Crystal & Space group & System & Method & Result \\
\hline
Au7Zn & Fm-3m & - & GGA-PBEsol & density of states within about 0.2 eV of the Fermi energy 0.316 states/eV per atom \\
MnRhZn$_{4}$ & No. 71 & - & r²SCAN & Fermi-level density of states 0.22 per eV per atom \\
CsTl$_{2}$(CO$_{3}$)$_{2}$ & No. 2 & - & r²SCAN & ε″ (interband, 0.5 eV) 0.02; ε″ (interband, 0.75 eV) 0.72; ε″ (interband, 1 eV) 1.3; ε″ (interband, 1.25 eV) 1.7; ε″ (interband, 1.5 eV) 1.8; ε″ (interband, 2 eV) 1.3 \\
InGaZnO$_{4}$ & No. 10 & Sn-vacancy pair ($\mathrm{Sn_{Ga}}$–$\mathrm{Vac_{O}}$), atomically ordered alloy & HSE06 & E$_{bind}$ (Fermi energy at the valence band edge, positive if bound) -1.62 eV; E$_{bind}$ (Fermi energy at mid-gap, positive if bound) -0.85 eV; E$_{bind}$ (Fermi energy at the conduction band edge, positive if bound) 1.22 eV; E$_{bind}$ (neutral defects, positive if bound) 1.22 eV \\